First-principles data

Task: estimate the DFT-r2SCAN result for Ga5CoSc in P4/mmm.
Answer: magnetic moment per formula unit 0.00 μB

Task: estimate the DFT-r2SCAN result for SrGa2O4 in Pnma.
Answer: total magnetic moment 0.00 μB/formula unit

Task: estimate the DFT-r2SCAN result for Be3CoV2 in R-3m.
Answer: net moment 2.63 μB per formula unit

Q: What does DFT-HSE06 give for CuBiO2 in C2/c?
A: The magnetic moment is 0.00 μB/formula unit.

Task: estimate the r2SCAN+rVV10 result for BiCdNi in F-43m.
Answer: total magnetic moment per formula unit 0.00 μB

Task: estimate the r2SCAN+D4 result for ThTi2O6 in C2/m.
Answer: total magnetic moment 0.00 μB per formula unit

Task: estimate the DFT-r2SCAN result for CdCl2 in P42/mnm.
Answer: total spin moment per formula unit 0.00 μB

Q: What does r2SCANh give for NbTaBaO6 in P2/m?
A: The net magnetic moment is 0.00 μB per formula unit.

Task: estimate the r2SCAN+U result for Cr5La5O14 in Pmc21.
Answer: net magnetic moment 0.00 μB per formula unit

Task: estimate the DFT-r2SCAN result for SrCoPdGe2 in I-4m2.
Answer: net moment 0.00 μB per formula unit

Q: What does DFT-r2SCAN give for TmRuSi in P4/nmm (remark: 4f moments left out)?
A: The net moment is 0.00 μB/formula unit.

Q: What does DFT-r2SCAN give for zabuyelite (Li2CO3) in C2/c?
A: The total spin moment per formula unit is 0.00 μB.

Task: estimate the DFT-PBE result for Pb2Pd3FeSb2 in Cmc21 (remark: another spin order may be lower).
Answer: magnetic moment 2.67 μB/formula unit

Task: estimate the r2SCAN+rVV10 result for Hf2PSe2 in R-3m.
Answer: net moment per formula unit 0.00 μB

Task: estimate the optB86b-vdW result for Mo2SiSe2S4 in C2/m.
Answer: total magnetic moment 0.00 μB/formula unit

Q: What does r2SCAN+rVV10 give for InLuBaSe4 in Pnma?
A: The net moment is 0.00 μB per formula unit.

Q: What does DFT-r2SCAN give for Sr2RuIO6 in P-1?
A: The total magnetic moment is 0.00 μB per formula unit.

Q: What does optB88-vdW give for GaAuMn6C2 in P4/mmm (remark: another spin order may be lower)?
A: The magnetic moment is 14.18 μB per formula unit.

Task: estimate the PBE+U result for BaMnF4 in Cmc21 (remark: in its own antiferromagnetic order).
Answer: magnetic moment per formula unit 0.00 μB

Task: estimate the DFT-PBEsol result for Cs2RuCl4Br2 in I4/mmm (remark: other calculations of this phase find no net moment).
Answer: total magnetic moment 2.00 μB per formula unit

Q: What does DFT-r2SCAN give for Ca2PF in R-3m?
A: The magnetic moment is 0.00 μB per formula unit.

Task: estimate the optB86b-vdW result for TlLaF6 in P4/mmm.
Answer: magnetic moment per formula unit 0.00 μB

Task: estimate the r2SCAN+U result for Co2AgO4 in Pmmn.
Answer: net magnetic moment 0.00 μB per formula unit

Q: What does HSEsol give for Cr2OSBr2 in Pmm2 (remark: another spin order may be lower)?
A: The net magnetic moment is 6.0 μB/formula unit.